1. Pt3Au (Pm-3m): DFT-PBEsol conventional cell volume 61.71 Å³, number of formula units Z 1, volume per atom 15.43 Å³